HfBa2Se2S2 (I4/mmm)
functional: r2SCAN+SOC
remark: The undoped crystal's own electrons and holes change the coefficient by 10 μV/K or more up to 10¹⁹ per cm³ at 900 K, and the second set's often at heavier doping and lower temperature too. Those values hang on the gap, and on giving electrons and holes the same relaxation time. r2SCAN usually makes a gap too narrow. HSE06 gives these bands a gap of 1.27 eV
undoped conductivity over relaxation time (a, 600 K): 0.0025 ×10¹⁸ per Ω m s
undoped conductivity over relaxation time (a, 900 K): 0.083 ×10¹⁸ per Ω m s
undoped conductivity over relaxation time (c, 600 K): 0.00073 ×10¹⁸ per Ω m s
undoped conductivity over relaxation time (c, 900 K): 0.017 ×10¹⁸ per Ω m s

SiTe (Cmc21)
functional: r2SCAN+SOC
remark: The undoped crystal's own electrons and holes change the coefficient by 10 μV/K or more up to 10¹⁸ per cm³ at 600 K and up to 10¹⁹ at 900 K, and the second set's often at heavier doping and lower temperature too. Those values, of which some even have their sign reversed, hang on the gap, and on giving electrons and holes the same relaxation time. r2SCAN usually makes a gap too narrow. HSE06 gives these bands a gap of 0.91 eV
undoped conductivity over relaxation time (c, 300 K): 4.8e-05 ×10¹⁸ per Ω m s
undoped conductivity over relaxation time (c, 600 K): 0.056 ×10¹⁸ per Ω m s
undoped conductivity over relaxation time (c, 900 K): 0.74 ×10¹⁸ per Ω m s

Mg2Ba3Sb4 (C2/m)
functional: r2SCAN+SOC
remark: The undoped crystal's own electrons and holes change the coefficient by 10 μV/K or more up to 10²⁰ per cm³ at 300 K, up to 10²⁰ at 600 K and up to 10²⁰ at 900 K, and the second set's often at heavier doping and lower temperature too. Those values, of which some even have their sign reversed, hang on the overlap, and on giving electrons and holes the same relaxation time. r2SCAN can close a real gap. HSE06 gives these bands no gap
undoped conductivity over relaxation time (best conducting, 300 K): 15 ×10¹⁸ per Ω m s
undoped conductivity over relaxation time (best conducting, 600 K): 23 ×10¹⁸ per Ω m s
undoped conductivity over relaxation time (best conducting, 900 K): 30 ×10¹⁸ per Ω m s
undoped conductivity over relaxation time (second, 300 K): 11 ×10¹⁸ per Ω m s
undoped conductivity over relaxation time (second, 600 K): 15 ×10¹⁸ per Ω m s
undoped conductivity over relaxation time (second, 900 K): 19 ×10¹⁸ per Ω m s

pyrostilpnite Ag3SbS3
functional: r2SCAN+SOC
undoped conductivity over relaxation time (900 K): 0.00031 ×10¹⁸ per Ω m s

Ge4SiS6 (Cc)
functional: r2SCAN+SOC
undoped conductivity over relaxation time (best conducting, 900 K): 0.00033 ×10¹⁸ per Ω m s
undoped conductivity over relaxation time (second, 900 K): 0.00016 ×10¹⁸ per Ω m s
undoped conductivity over relaxation time (third, 900 K): 0.00013 ×10¹⁸ per Ω m s

Sr3In4Pb (Cmcm)
functional: HSE06+SOC
undoped conductivity over relaxation time (a, 300 K): 110 ×10¹⁸ per Ω m s
undoped conductivity over relaxation time (a, 600 K): 110 ×10¹⁸ per Ω m s
undoped conductivity over relaxation time (a, 900 K): 110 ×10¹⁸ per Ω m s
undoped conductivity over relaxation time (b, 300 K): 56 ×10¹⁸ per Ω m s
undoped conductivity over relaxation time (b, 600 K): 57 ×10¹⁸ per Ω m s
undoped conductivity over relaxation time (b, 900 K): 59 ×10¹⁸ per Ω m s

Bi2Ba3Te2S4 (R-3m)
functional: HSE06+SOC
undoped conductivity over relaxation time (a, 300 K): 0.0036 ×10¹⁸ per Ω m s
undoped conductivity over relaxation time (a, 600 K): 0.18 ×10¹⁸ per Ω m s
undoped conductivity over relaxation time (a, 900 K): 0.77 ×10¹⁸ per Ω m s

Zn2GeSiAs4 (I-4)
functional: r2SCAN+SOC
remark: The undoped crystal's own electrons and holes change the coefficient by 10 μV/K or more up to 10¹⁸ per cm³ at 900 K, and the second set's often at heavier doping and lower temperature too. Those values hang on the gap, and on giving electrons and holes the same relaxation time. r2SCAN usually makes a gap too narrow. HSE06 gives these bands a gap of 1.34 eV
undoped conductivity over relaxation time (600 K): 0.00054 ×10¹⁸ per Ω m s
undoped conductivity over relaxation time (900 K): 0.023 ×10¹⁸ per Ω m s

Cu2CaO2 (I41/amd)
functional: r2SCAN+SOC
undoped conductivity over relaxation time (a, 900 K): 0.00038 ×10¹⁸ per Ω m s
undoped conductivity over relaxation time (c, 900 K): 0.00023 ×10¹⁸ per Ω m s

SnCu4P10 (R3m)
functional: r2SCAN+SOC
remark: The undoped crystal's own electrons and holes change the coefficient by 10 μV/K or more up to 10¹⁸ per cm³ at 600 K and up to 10¹⁹ at 900 K, and the second set's often at heavier doping and lower temperature too. Those values, of which some even have their sign reversed, hang on the gap, and on giving electrons and holes the same relaxation time. r2SCAN usually makes a gap too narrow. HSE06 gives these bands a gap of 1.04 eV
undoped conductivity over relaxation time (300 K): 9.7e-06 ×10¹⁸ per Ω m s
undoped conductivity over relaxation time (600 K): 0.015 ×10¹⁸ per Ω m s
undoped conductivity over relaxation time (900 K): 0.26 ×10¹⁸ per Ω m s

Pd2Ca2Ge (Fdd2)
functional: HSE06+SOC
undoped conductivity over relaxation time (300 K): 41 ×10¹⁸ per Ω m s
undoped conductivity over relaxation time (600 K): 53 ×10¹⁸ per Ω m s
undoped conductivity over relaxation time (900 K): 65 ×10¹⁸ per Ω m s

Cu2CaF8 (I422)
functional: r2SCAN+SOC
remark: The undoped crystal's own electrons and holes change the coefficient by 10 μV/K or more up to 10¹⁸ per cm³ at 900 K, and the second set's often at heavier doping and lower temperature too. Those values hang on the gap, and on giving electrons and holes the same relaxation time. r2SCAN usually makes a gap too narrow. HSE06 gives these bands a gap of 3.84 eV; The holes are so heavy that they may hop rather than move in bands, which the calculation assumes
undoped conductivity over relaxation time (900 K): 0.00027 ×10¹⁸ per Ω m s

Ga3AlSb4 (P-43m)
functional: r2SCAN+SOC
remark: The undoped crystal's own electrons and holes change the coefficient by 10 μV/K or more up to 10¹⁸ per cm³ at 600 K and up to 10¹⁹ at 900 K, and the second set's often at heavier doping and lower temperature too. Those values, of which some even have their sign reversed, hang on the gap, and on giving electrons and holes the same relaxation time. r2SCAN usually makes a gap too narrow. HSE06 gives these bands a gap of 0.83 eV
undoped conductivity over relaxation time (300 K): 6.1e-05 ×10¹⁸ per Ω m s
undoped conductivity over relaxation time (600 K): 0.031 ×10¹⁸ per Ω m s
undoped conductivity over relaxation time (900 K): 0.32 ×10¹⁸ per Ω m s

CrBa3N3 (P63/m)
functional: HSE06+SOC
undoped conductivity over relaxation time (a, 300 K): 2.0 ×10¹⁸ per Ω m s
undoped conductivity over relaxation time (a, 600 K): 2.0 ×10¹⁸ per Ω m s
undoped conductivity over relaxation time (a, 900 K): 2.1 ×10¹⁸ per Ω m s
undoped conductivity over relaxation time (c, 300 K): 99 ×10¹⁸ per Ω m s
undoped conductivity over relaxation time (c, 600 K): 100 ×10¹⁸ per Ω m s
undoped conductivity over relaxation time (c, 900 K): 100 ×10¹⁸ per Ω m s

Al3Ir (P63/mmc)
functional: r2SCAN+SOC
remark: The undoped crystal's own electrons and holes change the coefficient by 10 μV/K or more up to 10²¹ per cm³ at 300 K, up to 10²¹ at 600 K and up to 10²¹ at 900 K, and the second set's often at heavier doping and lower temperature too. Those values, of which some even have their sign reversed, hang on the overlap, and on giving electrons and holes the same relaxation time. HSE06 gives these bands no gap
undoped conductivity over relaxation time (300 K): 220 ×10¹⁸ per Ω m s
undoped conductivity over relaxation time (600 K): 220 ×10¹⁸ per Ω m s
undoped conductivity over relaxation time (900 K): 220 ×10¹⁸ per Ω m s

GeP7 (P21/c)
functional: r2SCAN+SOC
remark: The undoped crystal's own electrons and holes change the coefficient by 10 μV/K or more up to 10¹⁹ per cm³ at 900 K, and the second set's often at heavier doping and lower temperature too. Those values hang on the gap, and on giving electrons and holes the same relaxation time. r2SCAN usually makes a gap too narrow. HSE06 gives these bands a gap of 1.12 eV
undoped conductivity over relaxation time (best conducting, 600 K): 0.0059 ×10¹⁸ per Ω m s
undoped conductivity over relaxation time (best conducting, 900 K): 0.13 ×10¹⁸ per Ω m s
undoped conductivity over relaxation time (second, 600 K): 0.0048 ×10¹⁸ per Ω m s
undoped conductivity over relaxation time (second, 900 K): 0.098 ×10¹⁸ per Ω m s
undoped conductivity over relaxation time (third, 600 K): 0.0023 ×10¹⁸ per Ω m s
undoped conductivity over relaxation time (third, 900 K): 0.047 ×10¹⁸ per Ω m s

Si2Te3S (Cm)
functional: HSE06+SOC
undoped conductivity over relaxation time (900 K): 0.0016 ×10¹⁸ per Ω m s

Mo3Te2Se2S2 (P3m1)
functional: HSE06+SOC
undoped conductivity over relaxation time (a, 300 K): 28 ×10¹⁸ per Ω m s
undoped conductivity over relaxation time (a, 600 K): 28 ×10¹⁸ per Ω m s
undoped conductivity over relaxation time (a, 900 K): 30 ×10¹⁸ per Ω m s

Sc2CaTe4 (P2/m)
functional: HSE06+SOC
undoped conductivity over relaxation time (third, 300 K): 1.5e-05 ×10¹⁸ per Ω m s
undoped conductivity over relaxation time (third, 600 K): 0.0090 ×10¹⁸ per Ω m s
undoped conductivity over relaxation time (third, 900 K): 0.11 ×10¹⁸ per Ω m s

Ba3Ir(CN)3 (P63/m)
functional: HSE06+SOC
undoped conductivity over relaxation time (600 K): 0.00014 ×10¹⁸ per Ω m s
undoped conductivity over relaxation time (900 K): 0.0095 ×10¹⁸ per Ω m s

BaZn2Sb2 (Pnma)
functional: HSE06+SOC
undoped conductivity over relaxation time (c, 300 K): 0.25 ×10¹⁸ per Ω m s
undoped conductivity over relaxation time (c, 600 K): 0.97 ×10¹⁸ per Ω m s
undoped conductivity over relaxation time (c, 900 K): 2.1 ×10¹⁸ per Ω m s

3R-WSe2 (R3m)
functional: r2SCAN+SOC
remark: The undoped crystal's own electrons and holes change the coefficient by 10 μV/K or more up to 10¹⁸ per cm³ at 900 K, and the second set's often at heavier doping and lower temperature too. Those values hang on the gap, and on giving electrons and holes the same relaxation time. r2SCAN usually makes a gap too narrow. HSE06 gives these bands a gap of 1.36 eV
undoped conductivity over relaxation time (600 K): 0.00030 ×10¹⁸ per Ω m s
undoped conductivity over relaxation time (900 K): 0.017 ×10¹⁸ per Ω m s

Bi2GeS4 (R-3m)
functional: HSE06+SOC
undoped conductivity over relaxation time (a, 600 K): 0.0072 ×10¹⁸ per Ω m s
undoped conductivity over relaxation time (a, 900 K): 0.14 ×10¹⁸ per Ω m s
undoped conductivity over relaxation time (c, 600 K): 0.0034 ×10¹⁸ per Ω m s
undoped conductivity over relaxation time (c, 900 K): 0.058 ×10¹⁸ per Ω m s

Ag2GeSeS2 (Cmc21)
functional: HSE06+SOC
undoped conductivity over relaxation time (900 K): 0.00091 ×10¹⁸ per Ω m s